First-principles data

tetragonal molybdenum(VI) tetrachloride oxide (MoOCl4) [I4] | rev-vdW-DF2 | cell volume V (12 atoms): 274.5 Å³ | volume per atom: 22.88 Å³
L12 LuAl3 | DFT-PBE | unit-cell volume: 73.72 Å³ | number of atoms in the cell: 4
WZ indium(III) phosphide | PET-MAD-S 1.6 (machine-learned potential) | unit-cell volume (Z = 2): 102.9 Å³
orthorhombic PbBiO2Cl [Cmcm] | DFT-PBE | cell volume (Z = 4): 411.8 Å³
tetragonal Li2Mg10N3F13 [I4/mmm] | r2SCAN+rVV10 | unit cell volume: 581.3 Å³ | number of formula units Z: 2
rhombohedral ScYO3 [R32] | DFT-r2SCAN | cell volume V (hexagonal axes, Z = 6): 392.1 Å³
paramontroseite vanadium dioxide | DFT-PBEsol | conventional cell volume: 125.0 Å³ | number of atoms in the cell: 12
Y8Si5C [I-4] | r2SCAN+SOC | volume of the conventional unit cell: 652.7 Å³ | number of formula units Z: 2
BaSbO3 [C2/m] | DFT-PBEsol | conventional cell volume: 301.8 Å³ | number of formula units Z: 4 | volume per atom: 15.09 Å³
cubic NbGaF3 [Pm-3m] | DFT (LDA) | unit cell volume: 71.32 Å³ | number of atoms in the cell: 5 | volume per atom: 14.26 Å³
tetragonal Li2PdAl [P42/mmc] | DFT-r2SCAN | unit-cell volume (Z = 2): 112.2 Å³
tetragonal Sn2PbCdS4 [P4/mmm] | PET-MAD-S 1.6 (machine-learned potential) | unit cell volume (Z = 1): 193.7 Å³
rhombohedral YCuAu4 [R3m] | PET-MAD-S 1.6 (machine-learned potential) | unit-cell volume (hexagonal axes, Z = 3): 333.9 Å³
monoclinic K2Cr3Cl2F6 [P21/c] | r2SCAN+U | unit cell volume (Z = 2): 458.9 Å³
orthorhombic Cd2SeS [Pmc21] | DFT-r2SCAN | volume of the conventional unit cell: 217.2 Å³ | number of formula units Z: 2
rhombohedral Ba2CaB6O12 [R-3] | mBEEF | unit-cell volume (hexagonal axes): 813.9 Å³ | number of atoms in the cell: 63 | volume per atom: 12.92 Å³